Calculated properties

Q: What does r2SCAN give for C1 Ge2 Mn2 Sc2 (space group #139)?
A: The energy above hull is 0.0 meV/atom, the cohesive energy is 4.88 eV/atom, the states at Fermi level is 0.44 per eV per atom, the unenhanced Sommerfeld coefficient is 7.28 mJ/(mol K²) and the density is 5.40 g/cm³.

Q: What does r2SCAN give for intermetallic Sr₂Pt₂Al (space group #43)?
A: The energy above hull is 15 meV/atom, the cohesive energy is 4.66 eV/atom, the states at Fermi level is 0.46 per eV per atom, the unenhanced Sommerfeld coefficient is 5.45 mJ/(mol K²), the density is 8.17 g/cm³ and the formation energy with spin-orbit coupling is -0.925 eV/atom.

Task: estimate the r2SCAN result for ScZrGa (space group Fmmm).
Answer: energy above hull 74 meV/atom, cohesive energy 4.65 eV/atom, states at Fermi level 0.89 per eV per atom, unenhanced Sommerfeld coefficient 6.27 mJ/(mol K²) and density 5.50 g/cm³

Q: What does r2SCAN give for the calcium ruthenium copper silicide CaRuCuSi₂ (space group #119)?
A: The energy above hull is 63 meV/atom, the cohesive energy is 4.87 eV/atom, the states at Fermi level is 0.51 per eV per atom, the unenhanced Sommerfeld coefficient is 6.05 mJ/(mol K²) and the density is 5.31 g/cm³.